formula & space group & method & remark & result \\
\hline
Cu1 Mo2 O8 Sb1 & C2/c & HSE06+SOC & - & undoped Seebeck coefficient (best conducting, 900 K) -831 μV/K; undoped Seebeck coefficient (second, 900 K) -760 μV/K; undoped Seebeck coefficient (third, 900 K) -256 μV/K \\
ordered Ge$_{0.1875}$Si$_{0.8125}$ & P1 & HSE06+SOC & - & undoped Seebeck coefficient (best conducting, 600 K) -106 μV/K; undoped Seebeck coefficient (best conducting, 900 K) -42 μV/K; undoped Seebeck coefficient (second, 600 K) -147 μV/K; undoped Seebeck coefficient (second, 900 K) -67 μV/K; undoped Seebeck coefficient (third, 600 K) -124 μV/K; undoped Seebeck coefficient (third, 900 K) -9 μV/K \\
Ba3 Hf2 Se7 & I4/mmm & HSE06+SOC & - & undoped Seebeck coefficient (600 K) -603 μV/K; undoped Seebeck coefficient (900 K) -441 μV/K \\
Bi1 Sr2 & I4/mmm & r²SCAN+SOC & The undoped crystal's own electrons and holes change the coefficient by 10 μV/K or more up to 10²⁰ per cm³ at 300 K, up to 10²¹ at 600 K and up to 10²¹ at 900 K, and the second set's often at heavier doping and lower temperature too. Those values, of which some even have their sign reversed, hang on the overlap, and on giving electrons and holes the same relaxation time. r2SCAN can close a real gap. HSE06 gives these bands no gap & undoped Seebeck coefficient (a, 600 K) -1 μV/K; undoped Seebeck coefficient (a, 900 K) -14 μV/K; undoped Seebeck coefficient (c, 300 K) 42 μV/K; undoped Seebeck coefficient (c, 600 K) 60 μV/K; undoped Seebeck coefficient (c, 900 K) 19 μV/K \\
Au1 Co1 S2 & R$\bar{3}$m & HSE06+SOC & - & undoped Seebeck coefficient (a, 900 K) -106 μV/K; undoped Seebeck coefficient (c, 600 K) -224 μV/K; undoped Seebeck coefficient (c, 900 K) -183 μV/K \\
Nb1 Ni2 Sc1 Sn2 & R3m & r²SCAN+SOC & The undoped crystal's own electrons and holes change the coefficient by 10 μV/K or more up to 10¹⁹ per cm³ at 600 K and up to 10²⁰ at 900 K, and the second set's often at heavier doping and lower temperature too. Those values, of which some even have their sign reversed, hang on the gap, and on giving electrons and holes the same relaxation time. HSE06 gives these bands a gap of 0.60 eV & undoped Seebeck coefficient (300 K) -277 μV/K; undoped Seebeck coefficient (600 K) -187 μV/K; undoped Seebeck coefficient (900 K) -140 μV/K \\
wurtzite CdSe & - & HSE06+SOC & - & undoped Seebeck coefficient (900 K) -628 μV/K \\
ordered Mg$_{2}$Ge$_{0.5}$Si$_{0.5}$ & P4/mmm & r²SCAN+SOC & The undoped crystal's own electrons and holes change the coefficient by 10 μV/K or more up to 10¹⁹ per cm³ at 600 K and up to 10²⁰ at 900 K, and the second set's often at heavier doping and lower temperature too. Those values hang on the gap, and on giving electrons and holes the same relaxation time. r2SCAN usually makes a gap too narrow. HSE06 gives these bands a gap of 0.39 eV & undoped Seebeck coefficient (a, 300 K) -23 μV/K; undoped Seebeck coefficient (a, 600 K) 11 μV/K; undoped Seebeck coefficient (a, 900 K) 7 μV/K; undoped Seebeck coefficient (c, 300 K) -143 μV/K; undoped Seebeck coefficient (c, 600 K) -31 μV/K; undoped Seebeck coefficient (c, 900 K) -1 μV/K \\
ordered Mg$_{0.5}$Hg$_{0.5}$Te & R3m & HSE06+SOC & - & undoped Seebeck coefficient (600 K) -418 μV/K; undoped Seebeck coefficient (900 K) -291 μV/K \\
Ag2 Al2 S1 Te3 & C2 & r²SCAN+SOC & - & undoped Seebeck coefficient (best conducting, 900 K) -620 μV/K; undoped Seebeck coefficient (second, 900 K) -725 μV/K; undoped Seebeck coefficient (third, 900 K) -704 μV/K \\
Al1 Bi1 Hf2 Pd2 & I$\bar{4}$2d & HSE06+SOC & - & undoped Seebeck coefficient (a, 300 K) -403 μV/K; undoped Seebeck coefficient (a, 600 K) -187 μV/K; undoped Seebeck coefficient (a, 900 K) -136 μV/K; undoped Seebeck coefficient (c, 300 K) 224 μV/K; undoped Seebeck coefficient (c, 600 K) -8 μV/K; undoped Seebeck coefficient (c, 900 K) -50 μV/K \\
Cu2 Te3 Zr1 & C2/m & HSE06+SOC & - & undoped Seebeck coefficient (best conducting, 300 K) 73 μV/K; undoped Seebeck coefficient (best conducting, 600 K) 14 μV/K; undoped Seebeck coefficient (best conducting, 900 K) -12 μV/K; undoped Seebeck coefficient (second, 300 K) 311 μV/K; undoped Seebeck coefficient (second, 600 K) 140 μV/K; undoped Seebeck coefficient (second, 900 K) 84 μV/K \\